DFT results

crystal  symmetry  theory  result
tetragonal Ti₂CrH₂  I4/mmm  OFR2  cell volume (10 atoms) 97.03 Å³; volume per atom 9.703 Å³
hexagonal HfMo₆P₄  P6̄m2  MACE-MPA-0 (machine-learned potential)  volume of the unit cell 159.9 Å³; number of formula units Z 1; volume per atom 14.54 Å³
rhombohedral Cs₂LiInCl₆  R3̄m  r2SCAN+rVV10  volume of the conventional unit cell (hexagonal axes, Z = 6) 1637 Å³; volume per atom 27.29 Å³
cubic NaGaCr₄S₈  F4̄3m  DFT-r2SCAN  cell volume (56 atoms) 1058 Å³